Within r2SCAN+U, Li5Ni2Sc2RuO10 [C2] is found to have a unit cell volume (Z = 2) of 369.6 Å³ and a volume per atom of 9.240 Å³. Within DFT (LDA), NiPtCo₄ [No. 187] is found to have a unit cell volume of 66.67 Å³, a number of formula units Z of 1 and a volume per atom of 11.11 Å³. Within DFT-r2SCAN, Zn₃CuNb₂ [No. 166] is found to have a conventional cell volume (hexagonal axes, Z = 3) of 260.1 Å³. Within vdW-DF3-opt2, RhRuZr₄ [No. 123] is found to have a unit cell volume of 113.0 Å³, a number of atoms in the cell of 6 and a volume per atom of 18.83 Å³. W₂Si [No. 140] was studied in DFT-r2SCAN, where its cell volume V equals 172.9 Å³ and its number of formula units Z equals 4. Al₂AuNb [No. 123] was studied in DFT-r2SCAN, where its unit cell volume (Z = 1) equals 65.24 Å³. Within DFT-r2SCAN, Zr₆C₂N [No. 136] is found to have a unit cell volume of 302.9 Å³ and a number of formula units Z of 2. Within DFT-r2SCAN, NaSrAs [P-62m] is found to have a cell volume V of 243.5 Å³ and a number of formula units Z of 3. Within DFT-r2SCAN, SnClF [Aem2] is found to have a cell volume V (12 atoms) of 268.6 Å³. AlPt₂ [No. 51] was studied in DFT-r2SCAN, where its conventional cell volume equals 350.6 Å³ and its number of atoms in the cell equals 24. ZrMg₂ [No. 139] was studied in DFT-r2SCAN, where its unit cell volume equals 133.9 Å³ and its number of formula units Z equals 2. Within DFT-PBE, MgAs₂O₆ [No. 136] is found to have a unit cell volume (18 atoms) of 176.9 Å³.